Formula  Symmetry  Theory  Result
alpha-quartz silicon(IV) oxide  #154  non-SCC DFTB (tight binding)  volume of the conventional unit cell (9 atoms) 110.7 Å³
WLa2N3  #71  DFT (r2SCAN)  cell volume 190.7 Å³; number of atoms in the cell 12
SrCaAl4O8  P21  DFT (r2SCAN)  unit cell volume 373.5 Å³; number of formula units Z 2
ScNi12Sn3  P4/mmm  DFT (r2SCAN)  unit-cell volume 200.2 Å³; number of atoms in the cell 16
Cr4Si3F24  #148  r²SCAN+U+rVV10  volume of the unit cell (hexagonal axes) 1015 Å³; number of formula units Z 3
Al2PtRu3Ti2  #119  vdW-DF3-opt1  cell volume V (Z = 2) 222.5 Å³; volume per atom 13.91 Å³
BeAg2SiTe4  #82  DFT (r2SCAN)  unit-cell volume (16 atoms) 449.1 Å³; volume per atom 28.07 Å³
Hf3Lu4O12  #2  DFT (r2SCAN)  cell volume V 240.0 Å³; number of atoms in the cell 19
Hf4N5  #12  hybrid DFT (HSE06)  unit cell volume 229.5 Å³; number of atoms in the cell 18
Sn3NiY  #65  DFT (r2SCAN)  cell volume V (Z = 4) 461.0 Å³
Sc2HgSiO6  #2  r²SCAN+rVV10  unit cell volume 239.0 Å³; number of atoms in the cell 20; volume per atom 11.95 Å³
GaMoB  #65  DFT (r2SCAN)  cell volume V (Z = 4) 157.9 Å³
CuZn2AlSe4  I-4  DFT (r2SCAN)  cell volume V (Z = 2) 354.6 Å³
Ti2ZrNbSi4  #6  MACE-MPA-0 (machine-learned potential)  cell volume (8 atoms) 126.0 Å³
Pt2TaY  #38  SevenNet-0 (machine-learned potential)  unit cell volume (Z = 2) 154.3 Å³
MgNb2N4  C2/m  DFT (r2SCAN)  volume of the conventional unit cell 167.3 Å³; number of formula units Z 2